* Au in Cu: r²SCAN rate of change of γ_SF with solute content -0.732 mJ/m² per at.%, SF energy of the undoped metal 51.074 mJ/m², solute misfit volume 7.035 Å³